First-principles data

BiSb₃Te₆ (R3̄m, No. 166), temperature: 600, bands: hse06 by Boltzmann transport at a constant relaxation time (r²SCAN's bands fitted to HSE06's, with spin-orbit coupling) -> Seebeck coefficient without doping at 600 K 102 μV/K